DFT results

crystal & symmetry & method & remark & result \\
\hline
triclinic YSi$_5$ & P$\bar{1}$ & r²SCAN & - & E$_{hull}$ (compound itself excluded from the hull) 53 meV/atom; density of states at the Fermi energy 0.15 per eV per atom \\
orthorhombic RhSnF$_7$ & Pnna & r²SCAN & - & E$_{hull}$ (compound itself excluded from the hull) 42 meV/atom \\
rhombohedral SrCaTeSe & R3m & r2SCAN+rVV10 & - & E$_{hull}$ (compound itself excluded from the hull) 55 meV/atom \\
Gd2IrTe & Pnma & r2SCAN+rVV10 & with spin-orbit coupling & E$_{hull}$ (compound itself excluded from the hull) 31 meV/atom \\
rhombohedral Nb$_3$C$_2$ & R$\bar{3}$m & r²SCAN & - & E$_{hull}$ (compound itself excluded from the hull) 16 meV/atom \\